Computed values

Calculations on YThBeAl₂Si₃ (P3m1, No. 156) with r²SCAN yield a magnetic moment per formula unit of 0.00 μB.